Simulation summary

We ran r2SCAN+rVV10 on hexagonal FeGe (P6/mmm, #191) and found that its formation energy from the elements is -0.01 eV atom⁻¹.